ICl3 in P2_1/c, #14 by r²SCAN+rVV10 -> ΔE_hull 0.0 meV atom⁻¹, E_coh 1.70 eV/atom, theoretical density 3.22 g/cm³, formation enthalpy with spin-orbit coupling -0.358 eV/atom [measured: ICl3 (P-1): density = 3.203 g/cm³ (233 K), formation enthalpy = -89.5 kJ/mol (298 K)]
CsGaSe2-mC16 in C2/c, on the lattice of CsAlSe2 by DFT (PBEsol) -> lowest zone-center optical phonon frequency (negative if imaginary) 28.85 1/cm, average electronic part of the relative permittivity 4.551, long-wavelength refractive index n∞ averaged over polarisation directions 2.133
SnN2I2 in C2/m, #12, 119Sn Mössbauer parameters by r²SCAN+rVV10 -> isomer shift (IS) at the Sn site relative to CaSnO3 or SnO2 4.06 mm/s, quadrupole splitting ΔEQ of Sn -0.04 mm/s, principal component of the electric field gradient at the tin site 0.51 ×10²¹ V/m², EFG asymmetry parameter η at the Sn site 0.11
bismuth rhodium sulfide (BiRhS) in P2_13, #198 by HSE06+SOC -> undoped conductivity σ divided by scattering time τ at 600 K 0.014 ×10¹⁸ per Ω m s, undoped conductivity σ divided by scattering time τ at 900 K 0.27 ×10¹⁸ per Ω m s
Sr3Cu2IrO9 in P-3m1 by DFT (r2SCAN) -> ratio of bulk to shear moduli (K/G) 2.07, longitudinal sound velocity 6.03 km/s, shear wave velocity 3.27 km/s, average speed of sound 3.65 km/s, Debye temperature (ΘD) 477 K, κ_min 1.3 W/(m·K)
barium silver gold iodide (Ba6Ag2AuI3) in C2/m, #12 by r²SCAN+rVV10 -> volume per atom 41.6 Å3/atom
Ga2OF4 in P-3c1, #165 by DFT (r2SCAN) -> formation energy -2.66 eV/atom
Cs2Mg3ScF12 in R-3m by DFT (r2SCAN) -> magnitude of the Mg quadrupole coupling constant 2.15 MHz, highest nuclear quadrupole resonance frequency of magnesium 0.626 MHz, principal component of the electric field gradient at the scandium site 0.82 ×10²¹ V/m², EFG asymmetry parameter η at the Sc site 0.00, magnitude of the Sc quadrupole coupling constant 4.35 MHz, highest nuclear quadrupole resonance frequency of scandium 0.931 MHz
rubidium sodium neptunium chloride (Rb2NaNpCl6) in P2_1/c, #14 by r²SCAN+U -> 4p-projected electron count per Rb site in the occupied bands 6.0, mean energy of the filled rubidium 4p states measured from the valence band edge -10.57 eV, 6d-projected electron count per Np site in the occupied bands 1.7, 5f-projected electron count per Np site in the occupied bands 4.2, mean energy of the filled neptunium 5f states measured from the valence band edge -0.28 eV, 3p-projected electron count per Cl site in the occupied bands 5.6
melt-quenched amorphous In24.6Zn19.3O56.1 by r²SCAN+rVV10 (remark: a learned potential made the glass) -> average BEC of In 3.19 e, average BEC of O -2.12 e, average BEC of Zn 2.12 e
barium silver indium germanide (BaAg2InGe) in Imm2, #44 by DFT (r2SCAN) -> 400–700 nm absorption cross section per volume of a sphere in water in the small-particle limit 16 μm²/μm³, 700–1350 nm absorption cross section per volume of a sphere in water in the small-particle limit 6.1 μm²/μm³
Ag4BrClF2 in Pmmn, #59 by DFT (r2SCAN) -> energy separation ΔE to the next valence band 0.00 eV